DFT results

Y2Pt9Sn in P4/mmm was studied in DFT (r2SCAN), where its electrons per atom (filled shells, Sn 5p) equals 2.5 and its band centre from the Fermi level (filled shells, Sn 5p) equals -5.22 eV.

Sc8SbAs3Te4 in R-3m was studied in DFT (r2SCAN), where its electrons per atom (filled shells, Te 5p) equals 4.7 and its band centre from the Fermi level (filled shells, Te 5p) equals -4.02 eV.

Within r²SCAN+U, delafossite EuCuO2 is found to have an electrons per atom (filled shells, O 2p) of 4.9 and a band centre from the Fermi level (filled shells, O 2p) of -3.39 eV.

BiMgTeO6 in P-31c was studied in DFT (r2SCAN), where its electrons per atom (filled shells, Te 5p) equals 1.2, its band centre from the Fermi level (filled shells, Te 5p) equals -5.84 eV, its electrons per atom (filled shells, O 2p) equals 5.1 and its band centre from the Fermi level (filled shells, O 2p) equals -3.04 eV.

Na2MoF6 in P42/mnm was studied in r²SCAN+U, where its electrons per atom (filled shells, Mo 4d) equals 3.4, its band centre from the valence band top (filled shells, Mo 4d) equals -3.81 eV, its electrons per atom (filled shells, F 2p) equals 5.6 and its band centre from the valence band top (filled shells, F 2p) equals -4.13 eV.

Tl2AgHgCl6 in C2/m was studied in r²SCAN+rVV10, where its electrons per atom (filled shells, Tl 6s) equals 2.0, its band centre from the valence band top (filled shells, Tl 6s) equals -3.28 eV, its electrons per atom (filled shells, Tl 6p) equals 0.7, its electrons per atom (filled shells, Ag 4d) equals 9.5, its band centre from the valence band top (filled shells, Ag 4d) equals -3.40 eV and its electrons per atom (filled shells, Hg 5d) equals 9.9.

Within r²SCAN+rVV10, C15H11F2NO in P-1 is found to have an electrons per atom (filled shells, N 2p) of 3.8, a band centre from the valence band top (filled shells, N 2p) of -5.27 eV, an electrons per atom (filled shells, F 2p) of 5.2 and a band centre from the valence band top (filled shells, F 2p) of -6.49 eV.

Within DFT (r2SCAN), Bi6NbO12 in R-3 is found to have an electrons per atom (filled shells, O 2p) of 5.0 and a band centre from the Fermi level (filled shells, O 2p) of -2.43 eV.

ScNbSnC in P-6m2 was studied in DFT (r2SCAN), where its electrons per atom (filled shells, Sc 3d) equals 1.9, its band centre from the Fermi level (filled shells, Sc 3d) equals -2.65 eV, its electrons per atom (filled shells, Nb 4d) equals 4.1, its band centre from the Fermi level (filled shells, Nb 4d) equals -3.22 eV, its electrons per atom (filled shells, Sn 5s) equals 1.4 and its band centre from the Fermi level (filled shells, Sn 5s) equals -7.77 eV.

Zr6AuBi in I4/mmm was studied in DFT (r2SCAN), where its electrons per atom (filled shells, Bi 6p) equals 3.6 and its band centre from the Fermi level (filled shells, Bi 6p) equals -3.34 eV.

Within DFT (r2SCAN), FeRh2Pt in P4/mmm is found to have an electrons per atom (filled shells, Fe 3d) of 6.4, a band centre from the Fermi level (filled shells, Fe 3d) of -3.71 eV, an electrons per atom (filled shells, Rh 4d) of 8.3, a band centre from the Fermi level (filled shells, Rh 4d) of -2.73 eV, an electrons per atom (filled shells, Pt 5d) of 8.9 and a band centre from the Fermi level (filled shells, Pt 5d) of -3.87 eV.

NaLa2WO6 in P21/c was studied in r²SCAN+U, where its electrons per atom (filled shells, La 5d) equals 1.1, its band centre from the valence band top (filled shells, La 5d) equals -4.65 eV, its electrons per atom (filled shells, La 4f) equals 0.2, its band centre from the valence band top (filled shells, La 4f) equals -3.63 eV, its electrons per atom (filled shells, W 5d) equals 3.2 and its band centre from the valence band top (filled shells, W 5d) equals -5.30 eV.

Within r²SCAN+rVV10, C15H16N4O2 in P-1 is found to have an electrons per atom (filled shells, N 2p) of 3.4 and a band centre from the valence band top (filled shells, N 2p) of -4.84 eV.

Within DFT (r2SCAN), VSnSb in Fddd is found to have an electrons per atom (filled shells, Sb 5s) of 1.7, a band centre from the Fermi level (filled shells, Sb 5s) of -9.77 eV, an electrons per atom (filled shells, Sb 5p) of 3.3 and a band centre from the Fermi level (filled shells, Sb 5p) of -3.74 eV.

Co3Pt7 in C2/m was studied in DFT (r2SCAN), where its electrons per atom (filled shells, Co 3d) equals 7.6, its band centre from the Fermi level (filled shells, Co 3d) equals -2.76 eV, its electrons per atom (filled shells, Pt 5d) equals 9.0 and its band centre from the Fermi level (filled shells, Pt 5d) equals -3.64 eV.

Within DFT (r2SCAN), V5Re4 in I4/mmm is found to have an electrons per atom (filled shells, V 3d) of 3.9, a band centre from the Fermi level (filled shells, V 3d) of -2.13 eV, an electrons per atom (filled shells, Re 5d) of 6.0 and a band centre from the Fermi level (filled shells, Re 5d) of -3.33 eV.

HfZrNiSi2 in C2/m was studied in DFT (r2SCAN), where its electrons per atom (filled shells, Hf 5d) equals 3.2, its band centre from the Fermi level (filled shells, Hf 5d) equals -2.32 eV, its electrons per atom (filled shells, Zr 4d) equals 3.2, its band centre from the Fermi level (filled shells, Zr 4d) equals -2.68 eV, its electrons per atom (filled shells, Ni 3d) equals 8.9 and its band centre from the Fermi level (filled shells, Ni 3d) equals -2.57 eV.

Mg2Co5SiB2 in P4/mbm was studied in DFT (r2SCAN), where its electrons per atom (filled shells, Co 3d) equals 8.0, its band centre from the Fermi level (filled shells, Co 3d) equals -1.99 eV, its electrons per atom (filled shells, Si 3p) equals 3.1, its band centre from the Fermi level (filled shells, Si 3p) equals -4.59 eV, its electrons per atom (filled shells, B 2p) equals 2.8 and its band centre from the Fermi level (filled shells, B 2p) equals -4.48 eV.

C18H15N5O in P-1 was studied in r²SCAN+rVV10, where its electrons per atom (filled shells, N 2p) equals 3.6 and its band centre from the valence band top (filled shells, N 2p) equals -4.25 eV.

Au3Ge2 in Cmcm was studied in DFT (r2SCAN), where its electrons per atom (filled shells, Au 5d) equals 9.6, its band centre from the Fermi level (filled shells, Au 5d) equals -5.06 eV, its electrons per atom (filled shells, Ge 4s) equals 1.7, its band centre from the Fermi level (filled shells, Ge 4s) equals -8.46 eV, its electrons per atom (filled shells, Ge 4p) equals 2.8 and its band centre from the Fermi level (filled shells, Ge 4p) equals -4.00 eV.

Within DFT (r2SCAN), Ca2Rh4InAs3 in P-4m2 is found to have an electrons per atom (filled shells, Rh 4d) of 8.4, a band centre from the Fermi level (filled shells, Rh 4d) of -2.71 eV, an electrons per atom (filled shells, In 5s) of 1.2, a band centre from the Fermi level (filled shells, In 5s) of -6.26 eV, an electrons per atom (filled shells, In 5p) of 2.1 and an electrons per atom (filled shells, As 4s) of 1.6.

Within r²SCAN+rVV10, Ca3SnI8 in R-3m is found to have an electrons per atom (filled shells, Sn 5s) of 2.0, a band centre from the valence band top (filled shells, Sn 5s) of -5.28 eV, an electrons per atom (filled shells, Sn 5p) of 1.7, an electrons per atom (filled shells, I 5p) of 5.6 and a band centre from the valence band top (filled shells, I 5p) of -2.09 eV.

CaCu7O12 in Im-3 was studied in DFT (r2SCAN), where its electrons per atom (filled shells, Cu 3d) equals 9.0, its band centre from the Fermi level (filled shells, Cu 3d) equals -3.33 eV, its electrons per atom (filled shells, O 2p) equals 5.0 and its band centre from the Fermi level (filled shells, O 2p) equals -3.18 eV.

Ta3V3Rh2 in R32 was studied in DFT (r2SCAN), where its electrons per atom (filled shells, Ta 5d) equals 4.0, its band centre from the Fermi level (filled shells, Ta 5d) equals -2.48 eV, its electrons per atom (filled shells, V 3d) equals 3.9, its band centre from the Fermi level (filled shells, V 3d) equals -1.76 eV, its electrons per atom (filled shells, Rh 4d) equals 8.1 and its band centre from the Fermi level (filled shells, Rh 4d) equals -3.59 eV.